Simulation summary

Q: What does PBEsol+DMFT at 600 K with a fixed double counting, paramagnetic give for Co7H [R-3m]?
A: The PM-state E_gap (DMFT) is 0.0 eV, the DMFT mass enhancement is 2.10, the DMFT Sommerfeld coefficient C_el/T per formula unit is 91.3 mJ/(mol K²), the maximum instantaneous local moment along a single axis (DMFT) is 1.63 Bohr magnetons and the DMFT long-time local moment along one axis in the paramagnetic state, maximum over sites is 0.80 Bohr magnetons.

Q: What does r²SCAN+DMFT at 600 K with a fixed double counting, paramagnetic give for MnCoP2 [Pmn21, No. 31] (double counting: fixed, kelvin: 600)?
A: The PM-state E_gap (DMFT) is 0.0 eV and the DMFT Sommerfeld coefficient C_el/T per formula unit is 4.8 mJ/(mol K²).

Task: estimate the r²SCAN+DMFT at 600 K with a fixed double counting, paramagnetic result for HfNbMn3Zn [P63mc] (double counting: fixed, bands: r2scan, kelvin: 600).
Answer: PM-state E_gap (DMFT) 0.0 eV, DMFT long-time local moment along one axis in the paramagnetic state, maximum over sites 0.71 Bohr magnetons and maximum instantaneous local moment along a single axis (DMFT) 2.20 Bohr magnetons

Q: What does PBEsol+DMFT at 600 K with a fixed double counting, paramagnetic give for NiGaSn [F-43m, No. 216]?
A: The PM-state E_gap (DMFT) is 0.0 eV, the DMFT mass enhancement is 1.09, the DMFT Sommerfeld coefficient C_el/T per formula unit is 2.5 mJ/(mol K²), the maximum instantaneous local moment along a single axis (DMFT) is 0.96 Bohr magnetons and the DMFT long-time local moment along one axis in the paramagnetic state, maximum over sites is 0.03 Bohr magnetons.

Q: What does PBEsol+DMFT at 600 K with a fixed double counting, paramagnetic give for Ti4Mo2Mn7 [R-3m, No. 166] (double counting: fixed, bands: pbesol, kelvin: 600)?
A: The PM-state E_gap (DMFT) is 0.0 eV, the DMFT mass enhancement is 1.81, the DMFT Sommerfeld coefficient C_el/T per formula unit is 110.9 mJ/(mol K²), the DMFT long-time local moment along one axis in the paramagnetic state, maximum over sites is 0.89 Bohr magnetons and the maximum instantaneous local moment along a single axis (DMFT) is 2.28 Bohr magnetons.

Task: estimate the r²SCAN+DMFT at 600 K with a fixed double counting, paramagnetic result for Fe3Rh4Ga [P4/mmm, No. 123].
Answer: PM-state E_gap (DMFT) 0.0 eV, maximum instantaneous local moment along a single axis (DMFT) 3.07 Bohr magnetons and DMFT long-time local moment along one axis in the paramagnetic state, maximum over sites 2.92 Bohr magnetons

Task: estimate the r²SCAN+DMFT at 600 K with a fixed double counting, paramagnetic result for Ta2Cr2C3 [R-3m, No. 166] (double counting: fixed, bands: r2scan, kelvin: 600).
Answer: PM-state E_gap (DMFT) 0.0 eV, DMFT long-time local moment along one axis in the paramagnetic state, maximum over sites 0.60 Bohr magnetons and maximum instantaneous local moment along a single axis (DMFT) 2.11 Bohr magnetons

Q: What does r²SCAN+DMFT at 300 K with a fixed double counting, paramagnetic give for Mn2Al9 [C2/m, No. 12] (double counting: fixed, bands: r2scan, kelvin: 300)?
A: The PM-state E_gap (DMFT) is 0.0 eV, the DMFT mass enhancement is 1.32, the DMFT Sommerfeld coefficient C_el/T per formula unit is 14.5 mJ/(mol K²), the DMFT long-time local moment along one axis in the paramagnetic state, maximum over sites is 0.17 Bohr magnetons and the maximum instantaneous local moment along a single axis (DMFT) is 1.91 Bohr magnetons.

Q: What does r²SCAN+DMFT at 600 K with a fixed double counting, paramagnetic give for Ta2Fe4AlSi [P4/mmm, No. 123] (double counting: fixed, bands: r2scan, kelvin: 600)?
A: The PM-state E_gap (DMFT) is 0.0 eV, the DMFT long-time local moment along one axis in the paramagnetic state, maximum over sites is 0.35 Bohr magnetons and the maximum instantaneous local moment along a single axis (DMFT) is 1.61 Bohr magnetons.

Q: What does r²SCAN+DMFT at 600 K with a fixed double counting, paramagnetic give for CaNiPd2 [P4/mmm, No. 123] (double counting: fixed, bands: r2scan, kelvin: 600)?
A: The PM-state E_gap (DMFT) is 0.0 eV, the DMFT long-time local moment along one axis in the paramagnetic state, maximum over sites is 0.41 Bohr magnetons and the maximum instantaneous local moment along a single axis (DMFT) is 0.93 Bohr magnetons.

Q: What does r²SCAN+DMFT at 600 K with a fixed double counting, paramagnetic give for MnGaGe [P4/nmm, No. 129]?
A: The PM-state E_gap (DMFT) is 0.0 eV, the maximum instantaneous local moment along a single axis (DMFT) is 2.82 Bohr magnetons and the DMFT long-time local moment along one axis in the paramagnetic state, maximum over sites is 2.26 Bohr magnetons.

Task: estimate the r²SCAN+DMFT at 600 K with a fixed double counting, paramagnetic result for Fe3Pb2 [R-3m].
Answer: PM-state E_gap (DMFT) 0.0 eV, maximum instantaneous local moment along a single axis (DMFT) 2.46 Bohr magnetons and DMFT long-time local moment along one axis in the paramagnetic state, maximum over sites 2.00 Bohr magnetons

Q: What does PBEsol+DMFT at 600 K with J = 0.41 eV and a fixed double counting, paramagnetic give for Fe2ReAl [P4/mmm, No. 123] (j: 0.41, double counting: fixed, bands: pbesol, kelvin: 600)?
A: The PM-state E_gap (DMFT) is 0.0 eV, the DMFT mass enhancement is 1.61, the DMFT Sommerfeld coefficient C_el/T per formula unit is 25.7 mJ/(mol K²), the DMFT long-time local moment along one axis in the paramagnetic state, maximum over sites is 0.50 Bohr magnetons and the maximum instantaneous local moment along a single axis (DMFT) is 1.66 Bohr magnetons.

Q: What does PBEsol+DMFT at 600 K, paramagnetic give for B1 MnO (double counting: following, kelvin: 600)?
A: The PM-state E_gap (DMFT) is 2.9 eV, the DMFT long-time local moment along one axis in the paramagnetic state, maximum over sites is 4.80 Bohr magnetons and the maximum instantaneous local moment along a single axis (DMFT) is 4.85 Bohr magnetons.
In experiments on MnO (manganosite, Fm-3m), the band gap is 3.6 eV.

Task: estimate the r²SCAN+DMFT at 600 K with a fixed double counting, paramagnetic result for Fe9Co7 [Pm-3m, No. 221].
Answer: PM-state E_gap (DMFT) 0.0 eV, maximum instantaneous local moment along a single axis (DMFT) 2.61 Bohr magnetons and DMFT long-time local moment along one axis in the paramagnetic state, maximum over sites 2.31 Bohr magnetons

Q: What does r²SCAN+DMFT at 600 K with a fixed double counting, paramagnetic give for LaRhGa4Ge2 [P4/mmm, No. 123]?
A: The PM-state E_gap (DMFT) is 0.0 eV, the DMFT mass enhancement is 1.01, the DMFT Sommerfeld coefficient C_el/T per formula unit is 4.3 mJ/(mol K²), the maximum instantaneous local moment along a single axis (DMFT) is 1.16 Bohr magnetons and the DMFT long-time local moment along one axis in the paramagnetic state, maximum over sites is 0.02 Bohr magnetons.

Task: estimate the PBEsol+DMFT at 600 K with a fixed double counting, paramagnetic result for Ti5Mn3C [P4/mmm, No. 123] (double counting: fixed, bands: pbesol, kelvin: 600).
Answer: PM-state E_gap (DMFT) 0.0 eV, DMFT mass enhancement 1.30, DMFT Sommerfeld coefficient C_el/T per formula unit 21.0 mJ/(mol K²), DMFT long-time local moment along one axis in the paramagnetic state, maximum over sites 0.45 Bohr magnetons and maximum instantaneous local moment along a single axis (DMFT) 1.94 Bohr magnetons

Task: estimate the r²SCAN+DMFT at 600 K with U = 6.3 eV, J = 0.7 eV and a fixed double counting, paramagnetic result for MgTi2V2N5 [C2/m, No. 12] (u: 6.3, j: 0.7, double counting: fixed, bands: r2scan, kelvin: 600).
Answer: PM-state E_gap (DMFT) 0.0 eV, DMFT long-time local moment along one axis in the paramagnetic state, maximum over sites 0.78 Bohr magnetons and maximum instantaneous local moment along a single axis (DMFT) 1.91 Bohr magnetons

Task: estimate the r²SCAN+DMFT at 600 K with a fixed double counting, paramagnetic result for Ti3CrGaGe3 [P-31m, No. 162] (double counting: fixed, bands: r2scan, kelvin: 600).
Answer: PM-state E_gap (DMFT) 0.0 eV, DMFT mass enhancement 1.35, DMFT Sommerfeld coefficient C_el/T per formula unit 25.4 mJ/(mol K²), DMFT local moment m_loc on long timescales 0.66 Bohr magnetons and DMFT local moment μ_loc (instantaneous) 2.124 Bohr magnetons

Q: What does PBEsol+DMFT at 300 K with a fixed double counting, paramagnetic give for ZrNb2Fe5 [R3m, No. 160] (double counting: fixed, bands: pbesol, kelvin: 300)?
A: The PM-state E_gap (DMFT) is 0.0 eV, the DMFT mass enhancement is 2.22, the DMFT Sommerfeld coefficient C_el/T per formula unit is 79.5 mJ/(mol K²), the DMFT long-time local moment along one axis in the paramagnetic state, maximum over sites is 0.71 Bohr magnetons and the maximum instantaneous local moment along a single axis (DMFT) is 2.04 Bohr magnetons.

Task: estimate the PBEsol+DMFT at 600 K with a fixed double counting, paramagnetic result for NbVSb4 [Cm, No. 8] (double counting: fixed, bands: pbesol, kelvin: 600).
Answer: PM-state E_gap (DMFT) 0.0 eV, DMFT mass enhancement 1.21, DMFT Sommerfeld coefficient C_el/T per formula unit 2.7 mJ/(mol K²), DMFT long-time local moment along one axis in the paramagnetic state, maximum over sites 0.17 Bohr magnetons and maximum instantaneous local moment along a single axis (DMFT) 1.96 Bohr magnetons

Q: What does PBEsol+DMFT at 600 K with a fixed double counting, paramagnetic give for Fe2Rh3Be4Si [P4/mmm, No. 123] (double counting: fixed, bands: pbesol, kelvin: 600)?
A: The PM-state E_gap (DMFT) is 0.0 eV, the DMFT mass enhancement is 1.71, the DMFT Sommerfeld coefficient C_el/T per formula unit is 27.6 mJ/(mol K²), the DMFT long-time local moment along one axis in the paramagnetic state, maximum over sites is 0.71 Bohr magnetons and the maximum instantaneous local moment along a single axis (DMFT) is 1.80 Bohr magnetons.

Task: estimate the PBEsol+DMFT at 600 K with a fixed double counting, paramagnetic result for FePtSi2 [P21/m] (double counting: fixed, bands: pbesol, kelvin: 600).
Answer: PM-state E_gap (DMFT) 0.0 eV, DMFT mass enhancement 2.30, DMFT Sommerfeld coefficient C_el/T per formula unit 24.8 mJ/(mol K²), DMFT long-time local moment along one axis in the paramagnetic state, maximum over sites 0.70 Bohr magnetons and maximum instantaneous local moment along a single axis (DMFT) 1.74 Bohr magnetons

Q: What does r²SCAN+DMFT at 600 K with a fixed double counting, paramagnetic give for TaFeB [P-62m, No. 189] (double counting: fixed, bands: r2scan, kelvin: 600)?
A: The PM-state E_gap (DMFT) is 0.0 eV, the DMFT long-time local moment along one axis in the paramagnetic state, maximum over sites is 0.40 Bohr magnetons and the maximum instantaneous local moment along a single axis (DMFT) is 1.71 Bohr magnetons.